First-principles data

Mg3BiN (Pm-3m, #221), holes
functional: r2SCAN+SOC
remark: The undoped crystal's own electrons and holes change the coefficient by 10 μV/K or more up to 10¹⁸ per cm³ at 900 K, and the second set's often at heavier doping and lower temperature too. Those values hang on the gap, and on giving electrons and holes the same relaxation time. r2SCAN usually makes a gap too narrow. HSE06 gives these bands a gap of 0.80 eV
thermopower at room temperature for a doping level of 1e+18 cm⁻³: 385 μV K⁻¹
thermopower at room temperature for a doping level of 1e+19 cm⁻³: 196 μV K⁻¹
thermopower at room temperature for a doping level of 1e+20 cm⁻³: 64 μV K⁻¹

Ca2W3O8 (Cm, #8), holes
functional: r2SCAN+U+SOC
thermopower at room temperature for a doping level of 1e+18 cm⁻³: 709 μV K⁻¹
thermopower at room temperature for a doping level of 1e+19 cm⁻³: 511 μV K⁻¹
thermopower at room temperature for a doping level of 1e+20 cm⁻³: 313 μV K⁻¹
thermopower at room temperature for a doping level of 1e+21 cm⁻³: 118 μV K⁻¹

Ca4P2O (I4/mmm, #139), conduction-band electrons
functional: r2SCAN+SOC
thermopower at room temperature for a doping level of 1e+18 cm⁻³: -373 μV K⁻¹
thermopower at room temperature for a doping level of 1e+19 cm⁻³: -186 μV K⁻¹
thermopower at room temperature for a doping level of 1e+20 cm⁻³: -57 μV K⁻¹

SrAlSiN3 (P21, #4), conduction-band electrons
functional: HSE06+SOC
thermopower at room temperature for a doping level of 1e+18 cm⁻³: -536 μV K⁻¹
thermopower at room temperature for a doping level of 1e+19 cm⁻³: -342 μV K⁻¹
thermopower at room temperature for a doping level of 1e+20 cm⁻³: -178 μV K⁻¹
thermopower at room temperature for a doping level of 1e+21 cm⁻³: -81 μV K⁻¹

Ag2Ga2TeS3 (C2), holes
functional: r2SCAN+SOC
thermopower at room temperature for a doping level of 1e+18 cm⁻³: 508 μV K⁻¹
thermopower at room temperature for a doping level of 1e+19 cm⁻³: 320 μV K⁻¹
thermopower at room temperature for a doping level of 1e+20 cm⁻³: 183 μV K⁻¹
thermopower at room temperature for a doping level of 1e+21 cm⁻³: 102 μV K⁻¹

Ge7Si25 (P1, #1), conduction-band electrons
functional: r2SCAN+SOC
remark: The undoped crystal's own electrons and holes change the coefficient by 10 μV/K or more up to 10¹⁹ per cm³ at 900 K, and the second set's often at heavier doping and lower temperature too. Those values hang on the gap, and on giving electrons and holes the same relaxation time. r2SCAN usually makes a gap too narrow. HSE06 gives these bands a gap of 1.04 eV
thermopower at room temperature for a doping level of 1e+18 cm⁻³: -501 μV K⁻¹
thermopower at room temperature for a doping level of 1e+19 cm⁻³: -306 μV K⁻¹
thermopower at room temperature for a doping level of 1e+20 cm⁻³: -133 μV K⁻¹
thermopower at room temperature for a doping level of 1e+21 cm⁻³: -36 μV K⁻¹

Ca3Al2N4 (C2/c, #15), holes
functional: HSE06+SOC
thermopower at room temperature for a doping level of 1e+18 cm⁻³: 558 μV K⁻¹
thermopower at room temperature for a doping level of 1e+19 cm⁻³: 362 μV K⁻¹
thermopower at room temperature for a doping level of 1e+20 cm⁻³: 180 μV K⁻¹
thermopower at room temperature for a doping level of 1e+21 cm⁻³: 56 μV K⁻¹

CaV2O6 (C2/m, #12), conduction-band electrons
functional: HSE06+SOC
remark: The electrons are so heavy that they may hop rather than move in bands, which the calculation assumes
thermopower at room temperature for a doping level of 1e+18 cm⁻³: -817 μV K⁻¹
thermopower at room temperature for a doping level of 1e+19 cm⁻³: -619 μV K⁻¹
thermopower at room temperature for a doping level of 1e+20 cm⁻³: -422 μV K⁻¹
thermopower at room temperature for a doping level of 1e+21 cm⁻³: -231 μV K⁻¹

In4P6N12S (Cm, #8), conduction-band electrons
functional: HSE06+SOC
thermopower at room temperature for a doping level of 1e+18 cm⁻³: -557 μV K⁻¹
thermopower at room temperature for a doping level of 1e+19 cm⁻³: -362 μV K⁻¹
thermopower at room temperature for a doping level of 1e+20 cm⁻³: -190 μV K⁻¹
thermopower at room temperature for a doping level of 1e+21 cm⁻³: -84 μV K⁻¹

mixed-valence perovskite CsAuCl3, holes
functional: r2SCAN+SOC
remark: The undoped crystal's own electrons and holes change the coefficient by 10 μV/K or more up to 10¹⁸ per cm³ at 600 K and up to 10¹⁹ at 900 K, and the second set's often at heavier doping and lower temperature too. Those values, of which some even have their sign reversed, hang on the gap, and on giving electrons and holes the same relaxation time. r2SCAN usually makes a gap too narrow. HSE06 gives these bands a gap of 0.94 eV
thermopower at room temperature for a doping level of 1e+18 cm⁻³: 484 μV K⁻¹
thermopower at room temperature for a doping level of 1e+19 cm⁻³: 289 μV K⁻¹
thermopower at room temperature for a doping level of 1e+20 cm⁻³: 123 μV K⁻¹
thermopower at room temperature for a doping level of 1e+21 cm⁻³: 32 μV K⁻¹

SrPt3Al2 (P6/mmm), holes
functional: HSE06+SOC
thermopower at room temperature for a doping level of 1e+18 cm⁻³: 2 μV K⁻¹
thermopower at room temperature for a doping level of 1e+19 cm⁻³: 2 μV K⁻¹
thermopower at room temperature for a doping level of 1e+20 cm⁻³: 2 μV K⁻¹
thermopower at room temperature for a doping level of 1e+21 cm⁻³: 4 μV K⁻¹